DFT results

| formula | space group | theory | colour parameter L* | a* | CIELAB b* | chroma (C*$_{ab}$) |
|---|---|---|---|---|---|---|
| hexagonal intermetallic ThNi$_2$ | P6/mmm, No. 191 | r2SCAN meta-GGA | 81 | 3 | 2 | 4 |